| Compound | Symmetry | Case | Theory | Remark | Result |
|---|---|---|---|---|---|
| TiWMoNi | F-43m | - | r2SCAN | - | D(E) averaged from about 0.2 eV below to about 0.2 eV above EF 1.219 states/eV per atom; Fermi-surface average of vF 2.746 10⁵ m/s; modulus of rigidity (Hill average) 79.81 GPa; isotropic Young's modulus in the Voigt–Reuss–Hill (VRH) scheme 214.3 GPa; C11 305.5 GPa; C12 188.3 GPa |
| C3Ti2Zr | P-3m1 | - | r2SCAN | - | D(E) averaged from about 0.2 eV below to about 0.2 eV above EF 0.132 states/eV per atom |
| NiAs-type ScTe | - | +1.2% uniaxial strain along [0001] | PBEsol | - | D(E) averaged from about 0.2 eV below to about 0.2 eV above EF 0.796 states/eV per atom; Fermi-surface average of vF 3.389 10⁵ m/s; unscreened plasma energy averaged over polarisation directions 3.258 eV; intraband plasma frequency ωp (E ∥ ab) 2.999 eV; Drude plasma energy ħω_p along the c axis 3.723 eV; directionally averaged resistivity–mean free path product 16.88 10⁻¹⁶ Ω m² |
| Ag3AuMg4 | Im-3m | - | PBEsol+SOC | doubtful | D(E) averaged from about 0.2 eV below to about 0.2 eV above EF 0.300 states/eV per atom |
| C4NbTa2V | P4/mmm | - | SCAN | - | D(E) averaged from about 0.2 eV below to about 0.2 eV above EF 0.439 states/eV per atom |
| CaPd2P2 | I4/mmm | on the lattice of SrPd2P2 | optB88-vdW | - | D(E) averaged from about 0.2 eV below to about 0.2 eV above EF 0.397 states/eV per atom |
| CuAl2-type AgIn2 | - | - | revPBE | - | D(E) averaged from about 0.2 eV below to about 0.2 eV above EF 0.429 states/eV per atom |
| Al6La | Pm-3m | - | WC | doubtful: the average over energy may be far from the value at the Fermi level itself, and can even change the other way | D(E) averaged from about 0.2 eV below to about 0.2 eV above EF 0.930 states/eV per atom |